r²SCAN run on V5Ru6In in Immm finished: magnetisation = 0.24 T, spin polarisation at Fermi level = 74 %